Computed values

[PBEsol] cubic AlRuPdIn (F-43m, cubic): bulk modulus = 179 GPa
[r2SCAN] In2F3 (P-1): bulk modulus = 33 GPa
[r2SCAN] tetragonal BaMgAsH (P4/nmm, tetragonal): bulk modulus = 39 GPa
[r2SCAN] Ru2Sb3Te (Pm): bulk modulus = 116 GPa
[r2SCAN] RhCo3Ni2Al6 (I4/mmm) (remark: doubtful): bulk modulus = 177 GPa
[PBEsol] MoWRh6 (P-6m2): bulk modulus = 314 GPa
[r2SCAN] MgTiS2 (P63/mmc): bulk modulus = 79 GPa
[PET-OMAD-S (machine-learned potential)] cubic ordered NbW0.5Mo0.5 (F-43m, cubic): bulk modulus = 210 GPa
[r²SCAN+rVV10] Y2ZnSe4 spinel: bulk modulus = 63 GPa
[PBEsol] tetragonal LaY2Cu (P4/mmm, tetragonal): bulk modulus = 46 GPa
[r2SCAN] orthorhombic MoRu3 (Imm2, orthorhombic): bulk modulus = 319 GPa
[PBEsol] FeRh3AlGa (I4/mmm): bulk modulus = 217 GPa